First-principles data

With r²SCAN+rVV10, we obtain for rhenium pentachloride in P21/c a unit cell volume of 1168 Å³ and a number of atoms in the cell of 48.

With r2SCAN, we obtain for cesium arsenide in Fm-3m a unit cell volume of 693.0 Å³ and a number of atoms in the cell of 16.

With PBEsol, we obtain for Ga7AlAs8 in Pm a unit cell volume of 362.7 Å³ and a number of formula units Z of 1.

With r2SCAN, we obtain for VW3 in Immm a unit cell volume (8 atoms) of 121.7 Å³.

With r2SCAN, we obtain for CoSiTe in P21/c a unit cell volume (12 atoms) of 204.2 Å³ and a volume per atom of 17.02 Å³.

Calculations on MgHf2B6 in P6/mmm with r²SCAN+SOC yield a unit cell volume of 87.80 Å³ and a number of formula units Z of 1.

Calculations on K4MgCo3F12 in C2 with PBE+U yield a unit cell volume of 552.8 Å³ and a number of formula units Z of 2.

Calculations on GeP in R3m with LDA yield a unit cell volume (hexagonal axes, 12 atoms) of 245.5 Å³.

With r2SCAN, we obtain for Hf3ZrMn2GaSb2 in Amm2 (remark: not the ground state) a unit cell volume of 377.6 Å³ and a number of formula units Z of 2.

Calculations on inverse perovskite Nd3InN with r2SCAN yield a unit cell volume of 127.0 Å³ and a number of formula units Z of 1.

With SevenNet-l3i5 (machine-learned potential), we obtain for HfTa2NbC4 in P-1 a unit cell volume of 92.76 Å³ and a number of atoms in the cell of 8.

With r2SCAN, we obtain for Y3Rh8B6 in Fmmm a unit cell volume of 904.4 Å³ and a number of atoms in the cell of 68.

Calculations on BaYbLuNiO5 in Imm2 with r2SCAN (remark: doubtful: the pseudopotential, basis or grid may have caused an error) yield a unit cell volume of 236.4 Å³, a number of formula units Z of 2 and a volume per atom of 13.13 Å³.

With PBE, we obtain for Bi4AsO4Br in C2/m a unit cell volume (Z = 2) of 401.8 Å³.

With PET-OMAD-S+D3(BJ) (machine-learned potential), we obtain for WMoS2Se2 in P3m1 a unit cell volume (6 atoms) of 105.0 Å³.

Calculations on YCuS2 in C2/m with PBEsol yield a unit cell volume (Z = 4) of 315.6 Å³.